Compound, Symmetry, Method, Hole Fröhlich polaron binding energy [meV], Fröhlich polaron binding energy E_p (electron) [meV]
CaAl₄O₇, "C2/c, #15", DFT-r2SCAN, 440, 162
zinc blende ZnSe, -, DFT-r2SCAN, 26, 12